When KSbP2S6 (P21) is calculated with r²SCAN, the K-site V_zz is -0.43 ×10²¹ V/m², the asymmetry parameter η of the K EFG tensor is 0.69, the abs(C_Q) for K is 0.622 MHz, the highest NQR transition frequency for K is 0.334 MHz, the Sb-site V_zz is -16.3 ×10²¹ V/m² and the asymmetry parameter η of the Sb EFG tensor is 0.12. When C18H16N2S3 (No. 15) is calculated with r²SCAN+rVV10, the N-site V_zz is -7.79 ×10²¹ V/m², the asymmetry parameter η of the N EFG tensor is 0.01, the abs(C_Q) for N is 3.85 MHz and the highest NQR transition frequency for N is 2.90 MHz.